Calculated properties

Task: estimate the r2SCAN + spin-orbit coupling result for Na2Ni(CN)4·3H2O (P-1).
Answer: valence-band spin splitting 0.00 meV, k-linear spin-splitting coefficient of the valence band 0.00 eV Å, conduction-band spin splitting Δ_c 0.00 meV and spin-splitting strength α in the conduction band 0.00 eV Å

Task: estimate the r2SCAN with HSE06 band edges result for copper silver sulfide (Cmcm) (remark: only lower bounds).
Answer: depth of the n-type pinning level below E_C 0.58 eV